Calculated properties

Formula; Space group; Theory; Remark; Result
Ni-Tl compound NiTl; P6/mmm; r²SCAN+rVV10; -; magnetic moment 0.00 μB per formula unit
ZnTe (zinc telluride); P-3m1; r²SCAN+rVV10; -; magnetic moment 0.00 μB per formula unit
TiSi; Cmcm; DFT-r2SCAN; -; net magnetic moment 0.00 μB/formula unit
CeNi9Ge4 (cerium nickel germanide); I4/mcm; DFT-r2SCAN; -; net moment 0.00 μB/formula unit
Rh-Co-Ag compound RhCo4Ag; P-6; DFT-PBE; another spin order may be lower; total spin moment per formula unit 7.82 μB
defect chalcopyrite MnGa2Se4; -; vdW-DF2; other calculations of this phase find no net moment; net magnetic moment 5.00 μB/formula unit
KInI2 (potassium indium iodide); P4/mmm; DFT-r2SCAN; -; total magnetic moment 0.00 μB/formula unit
Mg2CrH8 (magnesium chromium hydride); I-42m; DFT-r2SCAN; -; net magnetic moment per f.u. 0.00 μB
CaLaFe2O6 (calcium lanthanum iron oxide); Pmn21; DFT-r2SCAN; -; net magnetisation 0.00 μB per formula unit
Ba3V2O7 (barium vanadium oxide); I4/mmm; r²SCAN+U; -; total magnetic moment 0.00 μB per formula unit
NpOS; P4/nmm; HSE12s; -; magnetic moment per formula unit 3.0 μB
ScZn8In7P8S8; P1; DFT-HSE06; -; net moment 0.00 μB/formula unit
Li-Pu-Tl compound LiPu4Tl5; P4/mmm; DFT-r2SCAN; -; magnetic moment per formula unit 0.00 μB
Rb2HfOF4; C2/m; r²SCAN+rVV10; -; total magnetic moment per formula unit 0.00 μB
LiReSbBi; I4/mmm; DFT-PBEsol; -; magnetic moment 0.15 μB per formula unit
Cr6N2AsP; I-42m; TM; "doubtful: the cells may be in different spin or electronic states, so their differences needn't come from the stated change; another spin order may be lower"; magnetic moment per formula unit 4.33 μB
Be15WS16 (beryllium tungsten sulfide); I-43m; DFT-r2SCAN; -; total spin moment per formula unit 0.00 μB
Sr2CuGe2O7; P-421m; DFT-r2SCAN; other calculations of this phase find no net moment; magnetic moment 1.00 μB/formula unit
Pt-Cd-Zn compound Pt2CdZn; P4/mmm; DFT-r2SCAN; -; magnetic moment 0.00 μB/formula unit
Fe-Ni-Au compound FeNi2Au; Pmc21; DFT-r2SCAN; the magnetic order is undecided; magnetic moment 4.41 μB/formula unit
Fe2CrVO6 (iron chromium vanadium oxide); R3; r²SCAN+U; -; net moment 0.00 μB/formula unit
SbSeBr; Pnma; r²SCAN+D4; -; magnetic moment 0.00 μB/formula unit
Co-Pd-Ni compound CoPdNi; C2/m; LDA+SOC; -; magnetic moment 2.75 μB/formula unit
Mn-Ni-Bi compound MnNi2Bi; P4/mmm; SOGGA11; -; total spin moment 0.00 μB per formula unit